crystal & symmetry & case & theory & result \\
\hline
tetragonal V3Mo2Rh (110) & P4/mmm & 6.4 Å film & HSE12 & work function 4.68 eV \\
trigonal WMo2Se4S2 & P3m1 & - & r²SCAN+rVV10 and r²SCAN & hole Frohlich coupling 0.027; hole polaron binding 1.0 meV; hole polaron mass 0.92 m_e \\
tetragonal WCo8 & I4/mmm & - & DFT-r2SCAN & states at Fermi level with spin-orbit coupling 1.00 per eV per atom; cohesive energy with spin-orbit coupling 4.81 eV/atom \\
alpha-MgH2 & P42/mnm & - & DFT-r2SCAN & bulk over shear modulus 1.39; longitudinal sound speed 8.44 km/s; transverse sound speed 5.11 km/s; mean sound speed 5.65 km/s; Debye temperature 780 K; minimum lattice thermal conductivity 2.2 W/(m K) \\
NbV6Ru5 & Cmmm & - & DFT-r2SCAN & field gradient Vzz (Nb) 0.87 ×10²¹ V/m²; field gradient's asymmetry (Nb) 0.32; quadrupole coupling size (Nb) 6.73 MHz; highest NQR line (Nb) 1.11 MHz \\
tetragonal Ti4Mn & I4/m & - & DFT-r2SCAN & field gradient Vzz (Ti) 1.22 ×10²¹ V/m²; field gradient's asymmetry (Ti) 0.49; quadrupole coupling size (Ti) 7.30 MHz; highest NQR line (Ti) 1.53 MHz; field gradient Vzz (Mn) -0.91 ×10²¹ V/m²; field gradient's asymmetry (Mn) 0.00 \\
Mn4CuAgGa2 & Pm & on the lattice of V4CuAgGa2 & DFT-HSE06 & calculated band gap 0.00 eV \\
rhombohedral LiYSSe & R3m & - & DFT (LDA) & calculated band gap 1.40 eV \\
tetragonal MgPd4Au4 & I4/mmm & - & DFT-r2SCAN & elastic constant (C11) 238 GPa; elastic constant (C12) 101 GPa; elastic constant (C13) 134 GPa; elastic constant (C33) 192 GPa; elastic constant (C44) 60.3 GPa; elastic constant (C66) 30.3 GPa \\
triclinic C24H22O4 & P-1 & - & r²SCAN+rVV10 & mean electron effective mass 3.50 m_e \\
orthorhombic Ba2SiS4 & Pnma & electron transport & HSE06 with spin–orbit coupling & Seebeck coefficient at 300 K (doping 1e+18 per cm³) -539 μV/K; Seebeck coefficient at 300 K (doping 1e+19 per cm³) -342 μV/K; Seebeck coefficient at 300 K (doping 1e+20 per cm³) -158 μV/K \\
cubic Sr2Au6Ge & Fm-3m & on the lattice of Sr2Au6Sn & DFT-r2SCAN & mean distance to the nearest neighbour 2.815 Å; mean distance from the Ge site to its 6 nearest neighbours 2.656 Å \\